{"formula": "ordered In0.6Al0.4Sb0.4As0.6", "sg": "R3m, no. 160", "xc": "r²SCAN0+SOC", "volume of the unit cell (hexagonal axes, 30 atoms) [Å³]": 846.1}
{"formula": "V2Ti4C3N3", "sg": "P3m1", "xc": "PET-OMat-S (machine-learned potential)", "volume of the unit cell (Z = 1) [Å³]": 117.0, "volume per atom [Å³]": 9.746}
{"formula": "MnSiN2", "sg": "Pna21", "xc": "r²SCAN", "volume of the unit cell (16 atoms) [Å³]": 171.2}
{"formula": "TiGeO4", "sg": "P-4m2", "xc": "rigid-ion Morse (force field)", "volume of the unit cell (Z = 1) [Å³]": 66.29}
{"formula": "Cs2Sn2O3", "sg": "I213", "xc": "r²SCAN+rVV10", "volume of the unit cell (Z = 4) [Å³]": 707.0, "volume per atom [Å³]": 25.25}
{"formula": "NbMo", "sg": "R-3m", "xc": "PBEsol", "volume of the unit cell (hexagonal axes) [Å³]": 100.5, "number of atoms in the cell": 6}
{"formula": "La4Al3InO4", "sg": "I4mm", "xc": "MACE-MPA-0 (machine-learned potential)", "volume of the unit cell [Å³]": 541.6, "number of atoms in the cell": 24}
{"formula": "YNiIn", "sg": "P63/mmc", "xc": "PBEsol", "volume of the unit cell (6 atoms) [Å³]": 119.1}